Zn3ScY (space group C2/m, monoclinic); r2SCAN; formation energy relative to the convex hull: 89 meV atom⁻¹; cohesive energy (E_coh): 2.86 eV per atom; DOS at the Fermi level: 0.39 per eV per atom; band value of the electronic specific heat coefficient: 4.65 mJ/(mol K²); density: 5.60 g/cm3